Computed values

orthorhombic CNVW3 (Imm2), -1.5% biaxial strain in the (010) plane by PBEsol+DMFT => electronic heat capacity coefficient 5.802 mJ/(mol K²)
rhombohedral CuNi3 (R-3m) by PBEsol+DMFT => electronic heat capacity coefficient 71.88 mJ/(mol K²)
hexagonal Mn2NRh (P-6m2) by PBEsol+DMFT => electronic heat capacity coefficient 22.876 mJ/(mol K²)
WMoGe2Si2 (Cm) by PBEsol+DMFT => electronic heat capacity coefficient 1.428 mJ/(mol K²)
beta-NNb2 by PBEsol+DMFT => electronic heat capacity coefficient 3.027 mJ/(mol K²)
NbCuAg (P63/mmc) by PBEsol+DMFT => electronic heat capacity coefficient 1.932 mJ/(mol K²)
tetragonal BaFe2Si2 (I4/mmm) by PBEsol+DMFT => electronic heat capacity coefficient 11.065 mJ/(mol K²)
rhombohedral C2NbSc (R-3m) by PBEsol+DMFT => electronic heat capacity coefficient 1.460 mJ/(mol K²)